We ran DFT-PBEsol on 2H-gallium antimonide and found that its unit-cell volume is 114.0 Å³ and its number of atoms in the cell is 4.

We ran PET-OMAD-S (machine-learned potential) on zinc magnesium platinum antimonide (ZnMgPtSb) [F4̄3m, no. 216] and found that its volume of the unit cell (16 atoms) is 287.8 Å³ and its volume per atom is 17.99 Å³.

We ran PET-OMAD-S (machine-learned potential) on CsCl-type CaPd and found that its conventional cell volume (Z = 1) is 41.68 Å³ and its volume per atom is 20.84 Å³.

We ran DFT-r2SCAN on lanthanum oxide (La₃O₄) [Pnma, no. 62] and found that its unit cell volume is 462.8 Å³, its number of atoms in the cell is 28 and its volume per atom is 16.53 Å³.

We ran SCAN on Ti₂WAl₅ intermetallic [Pmmm, no. 47] and found that its cell volume V is 123.3 Å³, its number of atoms in the cell is 8 and its volume per atom is 15.42 Å³.

When lanthanum copper germanide (LaCu₂Ge₂) [I4/mmm, no. 139] is calculated with DFT-r2SCAN, the cell volume (10 atoms) is 180.8 Å³ and the volume per atom is 18.08 Å³.

When La3NiN3 [P4/mmm] is calculated with DFT-r2SCAN, the unit-cell volume (7 atoms) is 122.9 Å³.

We ran PET-OMat-S (machine-learned potential) on Be₂P₄SiSn [I4̄, no. 82] and found that its unit-cell volume is 294.9 Å³ and its number of atoms in the cell is 16.

When AsB₂N [P3m1, no. 156] is calculated with DFT (LDA), the volume of the conventional unit cell (Z = 1) is 37.75 Å³ and the volume per atom is 9.438 Å³.

When AsNSc₃ [Cmcm, no. 63] is calculated with DFT-r2SCAN, the volume of the conventional unit cell is 329.0 Å³ and the number of atoms in the cell is 20.

We ran DFT-r2SCAN on titanium vanadium indium carbide (TiV₃In₂C₂) [P3m1, no. 156] and found that its volume of the unit cell is 108.9 Å³, its number of atoms in the cell is 8 and its volume per atom is 13.61 Å³.

We ran DFT (LDA) on hawleyite (cadmium(II) sulfide) and found that its cell volume V is 195.2 Å³ and its number of atoms in the cell is 8.

We ran r²SCAN+rVV10 on Nb₃S₃Se [Cm, no. 8] and found that its unit cell volume is 255.6 Å³ and its number of formula units Z is 2.

We ran DFT-r2SCAN on barium zinc bismuth fluoride (BaZnBiF) [P4/nmm, no. 129] and found that its cell volume V (8 atoms) is 201.0 Å³ and its volume per atom is 25.13 Å³.

When platinum bismuth telluride (Pt₃Bi₄Te₂) [P2₁, no. 4] is calculated with DFT-PBEsol, the cell volume V is 894.6 Å³ and the number of formula units Z is 4.

When Nb₂VRh₅ intermetallic [Pbam, no. 55] is calculated with DFT-r2SCAN, the unit cell volume is 234.1 Å³, the number of atoms in the cell is 16 and the volume per atom is 14.63 Å³.